First-principles data

At the r2SCAN level, PdIr3La6 (P21/m, monoclinic) shows a unit cell volume (20 atoms) of 589.2 Å³ and a volume per atom of 29.46 Å³. At the r2SCAN level, Al3Pt2 (P63/mmc, hexagonal) shows a unit cell volume (Z = 2) of 169.6 Å³. At the PET-OMat-S+D3(BJ) (machine-learned potential) level, Al2GaSc2N5 (I-4m2, tetragonal) shows a unit cell volume of 242.2 Å³, a number of formula units Z of 2 and a volume per atom of 12.11 Å³. According to PBEsol, ZnIr2Sc3 (P4/mmm, tetragonal) has a unit cell volume (6 atoms) of 100.8 Å³.